[DFT-r2SCAN] GeSi2S6 in C2/c: square root of the per-axis mean-square displacement (MSD) of Ge at 0 K = 0.043 angstrom, square root of the per-axis mean-square displacement (MSD) of Si at 0 K = 0.049 angstrom, square root of the per-axis mean-square displacement (MSD) of S at 0 K = 0.058 angstrom
[DFT-r2SCAN] LaB2O4F in Pbca: square root of the per-axis mean-square displacement (MSD) of La at 0 K = 0.034 angstrom, square root of the per-axis mean-square displacement (MSD) of B at 0 K = 0.055 angstrom, square root of the per-axis mean-square displacement (MSD) of O at 0 K = 0.063 angstrom, square root of the per-axis mean-square displacement (MSD) of F at 0 K = 0.067 angstrom
[r2SCAN+rVV10] Ba₂SrI₆ in P6̄2m: square root of the per-axis mean-square displacement (MSD) of Ba at 0 K = 0.045 angstrom, square root of the per-axis mean-square displacement (MSD) of Sr at 0 K = 0.052 angstrom, square root of the per-axis mean-square displacement (MSD) of I at 0 K = 0.047 angstrom
[DFT-r2SCAN] PbFCl-type PrOCl in P4/nmm: square root of the per-axis mean-square displacement (MSD) of Pr at 0 K = 0.032 angstrom, square root of the per-axis mean-square displacement (MSD) of O at 0 K = 0.054 angstrom, square root of the per-axis mean-square displacement (MSD) of Cl at 0 K = 0.058 angstrom
[DFT-r2SCAN] BaBiO2I in Cmcm: square root of the per-axis mean-square displacement (MSD) of Ba at 0 K = 0.039 angstrom, square root of the per-axis mean-square displacement (MSD) of Bi at 0 K = 0.033 angstrom, square root of the per-axis mean-square displacement (MSD) of O at 0 K = 0.061 angstrom, square root of the per-axis mean-square displacement (MSD) of I at 0 K = 0.047 angstrom
[DFT-r2SCAN] Ba₄Ir₃O₁₀ in P2₁/c: square root of the per-axis mean-square displacement (MSD) of Ba at 0 K = 0.038 angstrom, square root of the per-axis mean-square displacement (MSD) of Ir at 0 K = 0.027 angstrom, square root of the per-axis mean-square displacement (MSD) of O at 0 K = 0.059 angstrom
[DFT-r2SCAN] RbScHBP₂O₉ in P1̄: square root of the per-axis mean-square displacement (MSD) of Rb at 0 K = 0.049 angstrom, square root of the per-axis mean-square displacement (MSD) of Sc at 0 K = 0.041 angstrom, square root of the per-axis mean-square displacement (MSD) of H at 0 K = 0.157 angstrom, square root of the per-axis mean-square displacement (MSD) of B at 0 K = 0.052 angstrom, square root of the per-axis mean-square displacement (MSD) of P at 0 K = 0.040 angstrom, square root of the per-axis mean-square displacement (MSD) of O at 0 K = 0.059 angstrom
[DFT-r2SCAN] BaSr₃O₄ in Pm3̄m: square root of the per-axis mean-square displacement (MSD) of Ba at 0 K = 0.035 angstrom, square root of the per-axis mean-square displacement (MSD) of Sr at 0 K = 0.041 angstrom, square root of the per-axis mean-square displacement (MSD) of O at 0 K = 0.066 angstrom